FeNbS5 (P21/m), at 300 K | r²SCAN+rVV10 (remark: metallic, and in good metals electrons carry most of the heat; the lattice part leaves out scattering by electrons, so may be too high) | phononic part of the thermal conductivity for heat flow along the crystallographic a axis: 2.1 W/m·K | phonon thermal conductivity along b: 11 W/m·K | κL,c: 2.0 W/m·K
BiScTe3 (R3m), at 600 K | r²SCAN+rVV10 | lattice contribution to the thermal conductivity: 1.1 W/m·K | isotopically pure lattice thermal conductivity: 1.1 W/m·K | κ_lat (grain size 100 nm): 0.86 W/m·K | lattice component of thermal diffusivity: 0.89 mm²/s | isochoric volumetric heat capacity: 1.27 MJ/(m³ K) | specific-heat-weighted anharmonic phonon linewidth in percent of frequency: 4.3
cadmium pyrovanadate (No. 12), for T = 300 K | r²SCAN | lattice contribution to the thermal conductivity: 2.6 W/m·K | isotopically pure lattice thermal conductivity: 2.6 W/m·K | κ_lat (grain size 100 nm): 2.1 W/m·K | lattice component of thermal diffusivity: 1.2 mm²/s | isochoric volumetric heat capacity: 2.24 MJ/(m³ K) | specific-heat-weighted anharmonic phonon linewidth in percent of frequency: 5.0
AlSiS (R-3m), at 600 K | r²SCAN+rVV10 | phononic part of the thermal conductivity for heat flow along the crystallographic a axis: 18 W/m·K | phonon thermal conductivity along b: 18 W/m·K | κL,c: 1.6 W/m·K
SrAgO2 (No. 12), for T = 600 K | r²SCAN | phononic part of the thermal conductivity for heat flow along the crystallographic a axis: 3.2 W/m·K | phonon thermal conductivity along b: 2.5 W/m·K | κL,c: 2.4 W/m·K
Ti5Si4 (No. 92), for T = 600 K | r²SCAN (remark: metallic, and in good metals electrons carry most of the heat; the lattice part leaves out scattering by electrons, so may be too high) | phononic part of the thermal conductivity for heat flow along the crystallographic a axis: 4.8 W/m·K | phonon thermal conductivity along b: 4.8 W/m·K | κL,c: 3.8 W/m·K
Mg2MnSc2S6 (No. 12), for T = 600 K | r²SCAN | phononic part of the thermal conductivity for heat flow along the crystallographic a axis: 1.9 W/m·K | phonon thermal conductivity along b: 1.3 W/m·K | κL,c: 1.6 W/m·K
ZnCo3O7 (No. 148), for T = 600 K | r²SCAN+U | phononic part of the thermal conductivity for heat flow along the crystallographic a axis: 13 W/m·K | phonon thermal conductivity along b: 13 W/m·K | κL,c: 3.4 W/m·K
groatite (NaCaMn2(HPO4)2(PO4)), for T = 300 K | r²SCAN+U | lattice contribution to the thermal conductivity: 2.4 W/m·K | isotopically pure lattice thermal conductivity: 2.4 W/m·K | κ_lat (grain size 100 nm): 2.0 W/m·K | lattice component of thermal diffusivity: 1.0 mm²/s | isochoric volumetric heat capacity: 2.33 MJ/(m³ K) | specific-heat-weighted anharmonic phonon linewidth in percent of frequency: 2.9
BaGd2PdO5 (No. 127), for T = 600 K | r²SCAN | lattice contribution to the thermal conductivity: 1.8 W/m·K | isotopically pure lattice thermal conductivity: 1.8 W/m·K | κ_lat (grain size 100 nm): 1.6 W/m·K | lattice component of thermal diffusivity: 0.65 mm²/s | isochoric volumetric heat capacity: 2.76 MJ/(m³ K) | specific-heat-weighted anharmonic phonon linewidth in percent of frequency: 6.8
PbFCl-type lanthanum fluorosulfide, for T = 600 K | r²SCAN | lattice contribution to the thermal conductivity: 2.3 W/m·K | isotopically pure lattice thermal conductivity: 2.3 W/m·K | κ_lat (grain size 100 nm): 2.0 W/m·K | lattice component of thermal diffusivity: 1.1 mm²/s | isochoric volumetric heat capacity: 2.12 MJ/(m³ K) | specific-heat-weighted anharmonic phonon linewidth in percent of frequency: 4.6
Sr2CrOsO6 (R-3), at 600 K | r²SCAN+U | lattice contribution to the thermal conductivity: 2.0 W/m·K | isotopically pure lattice thermal conductivity: 2.0 W/m·K | κ_lat (grain size 100 nm): 1.9 W/m·K | lattice component of thermal diffusivity: 0.62 mm²/s | isochoric volumetric heat capacity: 3.25 MJ/(m³ K) | specific-heat-weighted anharmonic phonon linewidth in percent of frequency: 5.8
BaCaZnAs2 (Cmc21), at 300 K | r²SCAN+rVV10 | lattice contribution to the thermal conductivity: 2.3 W/m·K | isotopically pure lattice thermal conductivity: 2.3 W/m·K | κ_lat (grain size 100 nm): 1.6 W/m·K | lattice component of thermal diffusivity: 1.5 mm²/s | isochoric volumetric heat capacity: 1.51 MJ/(m³ K) | specific-heat-weighted anharmonic phonon linewidth in percent of frequency: 1.8
Zn3V2O8 (Cmce), at 300 K | r²SCAN | lattice contribution to the thermal conductivity: 3.3 W/m·K | isotopically pure lattice thermal conductivity: 3.3 W/m·K | κ_lat (grain size 100 nm): 2.4 W/m·K | lattice component of thermal diffusivity: 1.2 mm²/s | isochoric volumetric heat capacity: 2.83 MJ/(m³ K) | specific-heat-weighted anharmonic phonon linewidth in percent of frequency: 3.9
CrW3S8 (No. 187), for T = 600 K | r²SCAN+rVV10 (remark: metallic, and in good metals electrons carry most of the heat; the lattice part leaves out scattering by electrons, so may be too high) | phononic part of the thermal conductivity for heat flow along the crystallographic a axis: 77 W/m·K | phonon thermal conductivity along b: 77 W/m·K | κL,c: 0.59 W/m·K
InAl(BO3)2 (R-3), at 300 K | r²SCAN | phononic part of the thermal conductivity for heat flow along the crystallographic a axis: 20 W/m·K | phonon thermal conductivity along b: 20 W/m·K | κL,c: 17 W/m·K
vanadyl hydroxide (No. 15), for T = 300 K | r²SCAN+U+rVV10 | lattice contribution to the thermal conductivity: 19 W/m·K | isotopically pure lattice thermal conductivity: 19 W/m·K | κ_lat (grain size 100 nm): 12 W/m·K | lattice component of thermal diffusivity: 7.2 mm²/s | isochoric volumetric heat capacity: 2.64 MJ/(m³ K) | specific-heat-weighted anharmonic phonon linewidth in percent of frequency: 0.98
NiGeF6 (No. 148), for T = 300 K | r²SCAN+U | phononic part of the thermal conductivity for heat flow along the crystallographic a axis: 8.0 W/m·K | phonon thermal conductivity along b: 8.0 W/m·K | κL,c: 11 W/m·K
MnGaTeO6 (C2/c), at 600 K | r²SCAN+U | phononic part of the thermal conductivity for heat flow along the crystallographic a axis: 5.0 W/m·K | phonon thermal conductivity along b: 3.9 W/m·K | κL,c: 3.3 W/m·K
CeVO4Cl (No. 12), for T = 300 K | r²SCAN | phononic part of the thermal conductivity for heat flow along the crystallographic a axis: 2.8 W/m·K | phonon thermal conductivity along b: 2.4 W/m·K | κL,c: 3.1 W/m·K
Sr2SnSe3F2 (Pnma), at 300 K | r²SCAN | lattice contribution to the thermal conductivity: 0.99 W/m·K | isotopically pure lattice thermal conductivity: 1.0 W/m·K | κ_lat (grain size 100 nm): 0.83 W/m·K | lattice component of thermal diffusivity: 0.58 mm²/s | isochoric volumetric heat capacity: 1.71 MJ/(m³ K) | specific-heat-weighted anharmonic phonon linewidth in percent of frequency: 4.6
ordered ZnSn0.5Si0.5N2 (No. 31), for T = 600 K | r²SCAN | lattice contribution to the thermal conductivity: 16 W/m·K | isotopically pure lattice thermal conductivity: 17 W/m·K | κ_lat (grain size 100 nm): 7.1 W/m·K | lattice component of thermal diffusivity: 5.1 mm²/s | isochoric volumetric heat capacity: 3.17 MJ/(m³ K) | specific-heat-weighted anharmonic phonon linewidth in percent of frequency: 1.6
potassium yttrium polyphosphate (No. 15), for T = 600 K | r²SCAN | phononic part of the thermal conductivity for heat flow along the crystallographic a axis: 1.1 W/m·K | phonon thermal conductivity along b: 1.1 W/m·K | κL,c: 1.0 W/m·K
BaTb2S4 (No. 62), for T = 600 K | r²SCAN+rVV10 | lattice contribution to the thermal conductivity: 1.8 W/m·K | isotopically pure lattice thermal conductivity: 1.8 W/m·K | κ_lat (grain size 100 nm): 1.4 W/m·K | lattice component of thermal diffusivity: 1.1 mm²/s | isochoric volumetric heat capacity: 1.59 MJ/(m³ K) | specific-heat-weighted anharmonic phonon linewidth in percent of frequency: 3.9
CaCoP2O7 (No. 2), for T = 600 K | r²SCAN+U | phononic part of the thermal conductivity for heat flow along the crystallographic a axis: 1.3 W/m·K | phonon thermal conductivity along b: 1.5 W/m·K | κL,c: 1.6 W/m·K
Ba3GdInS6 (No. 167), for T = 300 K | r²SCAN+rVV10 | lattice contribution to the thermal conductivity: 1.9 W/m·K | isotopically pure lattice thermal conductivity: 1.9 W/m·K | κ_lat (grain size 100 nm): 1.3 W/m·K | lattice component of thermal diffusivity: 1.3 mm²/s | isochoric volumetric heat capacity: 1.47 MJ/(m³ K) | specific-heat-weighted anharmonic phonon linewidth in percent of frequency: 2.8
YWB4 (Pbam), at 300 K | r²SCAN | lattice contribution to the thermal conductivity: 41 W/m·K | isotopically pure lattice thermal conductivity: 44 W/m·K | κ_lat (grain size 100 nm): 13 W/m·K | lattice component of thermal diffusivity: 16 mm²/s | isochoric volumetric heat capacity: 2.56 MJ/(m³ K) | specific-heat-weighted anharmonic phonon linewidth in percent of frequency: 0.37
manganese tetrafluoride (No. 88), for T = 600 K | r²SCAN+U | lattice contribution to the thermal conductivity: 1.4 W/m·K | isotopically pure lattice thermal conductivity: 1.4 W/m·K | κ_lat (grain size 100 nm): 1.3 W/m·K | lattice component of thermal diffusivity: 0.45 mm²/s | isochoric volumetric heat capacity: 3.19 MJ/(m³ K) | specific-heat-weighted anharmonic phonon linewidth in percent of frequency: 5.2
ErBi2O4Cl (No. 123), for T = 600 K | r²SCAN | lattice contribution to the thermal conductivity: 3.2 W/m·K | isotopically pure lattice thermal conductivity: 3.2 W/m·K | κ_lat (grain size 100 nm): 2.7 W/m·K | lattice component of thermal diffusivity: 1.3 mm²/s | isochoric volumetric heat capacity: 2.40 MJ/(m³ K) | specific-heat-weighted anharmonic phonon linewidth in percent of frequency: 6.5
Lu2TiO5 (No. 62), for T = 600 K | r²SCAN | phononic part of the thermal conductivity for heat flow along the crystallographic a axis: 2.9 W/m·K | phonon thermal conductivity along b: 4.8 W/m·K | κL,c: 3.4 W/m·K
La2Ni2O5 (No. 84), for T = 600 K | r²SCAN+U | phononic part of the thermal conductivity for heat flow along the crystallographic a axis: 4.1 W/m·K | phonon thermal conductivity along b: 4.1 W/m·K | κL,c: 6.6 W/m·K
Ba2CaB6O12 (No. 148), for T = 300 K | r²SCAN | phononic part of the thermal conductivity for heat flow along the crystallographic a axis: 2.1 W/m·K | phonon thermal conductivity along b: 2.1 W/m·K | κL,c: 1.9 W/m·K